Simulation summary

r2SCAN meta-GGA run on Ag4Ni2La3 (C2/m, monoclinic) finished: unit cell volume (18 atoms) = 410.0 Å³